Within rev-vdW-DF2, a sheet of CoCl2 [P-3m1] (3 layers) is found to have a cleavage energy of 0.25 J/m2.

Cd1 O3 Zn2(11-20) surface [No. 156] (6.7 Å thin film) was studied in MACE-MPA-0 (machine-learned potential), where its surface energy equals 0.69 J/m2.

Cl6 Cs2 Mn1 Ni1 [No. 164] was studied in r²SCAN+U+rVV10, where its calculated least direct gap equals 2.79 eV.

Cu2 Ga1 Sr1 [No. 166] (wavelength: 633, thickness: 10) was studied in r²SCAN+rVV10, where its contrast of the reflectance between polarisations at 633 nm equals 31 points.

Within DFT-r2SCAN, P2 Sr1 Zn2 [No. 164] is found to have a Debye mean of the sound speeds of 3.54 km/s, a highest sound speed in any direction of 5.74 km/s, a lowest sound speed in any direction of 2.79 km/s, an acoustic impedance of a polycrystal of 24.6 MRayl and a least lattice thermal conductivity at 300 K by Cahill's model of 0.80 W/(m K).

Hg3 In2 Se6 [No. 146] was studied in r²SCAN+rVV10, where its density equals 6.83 g/cm³, its energy above competing phases equals 22 meV/atom and its cohesive energy equals 2.59 eV/atom.

C1 N1 Ti1 V1 [No. 156] was studied in DFT-r2SCAN, where its resistivity times mean free path, ρλ (mean over directions) equals 21.12 10⁻¹⁶ Ω m², its resistivity times mean free path, ρλ (in the basal plane) equals 28.58 10⁻¹⁶ Ω m², its resistivity times mean free path, ρλ (along c) equals 13.87 10⁻¹⁶ Ω m², its Poisson's ratio (Hill average) equals 0.282, its longitudinal speed of sound in a polycrystal equals 9.411 km/s and its transverse speed of sound in a polycrystal equals 5.184 km/s.

Within HSE06 with spin-orbit coupling, Br1 Cl1 Pt1 [No. 31] is found to have a calculated band gap of 2.21 eV.

Within DFT-r2SCAN, Al3 Ca4 Ga3 O13 [No. 218] is found to have an energy of formation of -2.88 eV/atom.

Within derived from a calculation of effective masses (r²SCAN on HSE06+D3's structure, without spin-orbit coupling), Br1 Ca1 Cd1 Sb1 [No. 164] is found to have a mean electron mass within the layers in r2SCAN of 0.27 mₑ.

Within DFT-r2SCAN, Li7 Rh1 [No. 35] is found to have a volume of 16.1 Å³/atom.

Within rev-vdW-DF2, AlBN2 [Pm] (+1.8% shear strain between [010] and [100]) is found to have a calculated smallest direct gap of 3.019 eV.

H2 Rh2 Zn1 [No. 139] was studied in DFT-r2SCAN, where its energy of formation equals -0.12 eV/atom.

Co3 P3 Ta1 W2 [No. 38] was studied in DFT-PBE, where its energy of formation equals -0.55 eV/atom.

C2 Hf1 Ti1 [No. 12] (+3.6% biaxial (100) strain at constant perpendicular cell length) was studied in PET-OMAD-S (machine-learned potential), where its energy relative to the unstrained cell equals 47.21 meV/atom and its mean in-plane stress, positive in tension equals 17.64 GPa.

Within r²SCAN+rVV10, Cd1 Pb1 Po2 [No. 166] is found to have a density of 9.31 g/cm³, an energy above competing phases of 43 meV/atom, a cohesive energy of 2.61 eV/atom and a states at Fermi level of 0.09 per eV per atom.

Within r²SCAN+U, Ba2 In1 Mn1 O5 [No. 46] is found to have a largest atomic moment of 3.30 μB, a magnetisation of 0.00 T and a lead of parallel spins over the best other order of -40.2 meV per magnetic atom.

tetragonal YC2 (under an applied pressure of 6 GPa) was studied in DFT-PBEsol, where its density of states within about 0.2 eV of the Fermi level equals 0.244 states/eV per atom, its mean Fermi velocity equals 9.756 10⁵ m/s, its Drude plasma energy (mean over directions) equals 7.285 eV, its Drude plasma energy (in the basal plane) equals 6.845 eV, its Drude plasma energy (along c) equals 8.094 eV and its resistivity times mean free path, ρλ (mean over directions) equals 9.794 10⁻¹⁶ Ω m².

Ca1 La1 Si4 [No. 191] was studied in DFT-r2SCAN, where its volume equals 20.9 Å³/atom.

Within VASP (PBEsol with hybrid band edges), ZnTe containing 10^16.9 As atoms/cm³, grown at 600 °C and anion richness 0.5 (0 = anion-poor, 1 = anion-rich) is found to have a log10 of the holes per cm³ of 16.86 and a supersaturation of -0.406 eV.

CsAgTe2 [P4/nmm] was studied in DFT-r2SCAN, where its density equals 5.66 g/cm³, its energy above competing phases equals 32 meV/atom, its cohesive energy equals 2.63 eV/atom and its states at Fermi level equals 0.44 per eV per atom.

Within DFT-PBE, zircon-type TmCrO4 is found to have an energy of formation of -2.65 eV/atom.

A 2D slab of CdI2-type HfS2 (3L) was studied in PBE+D3(BJ), where its cleavage energy equals 0.42 J/m2.

Within DFT (LDA), rock-salt PbSe [Fm-3m] (-0.8% biaxial strain in the (001) plane) is found to have a lowest optical phonon at the zone centre (negative if imaginary) of 40.06 cm⁻¹.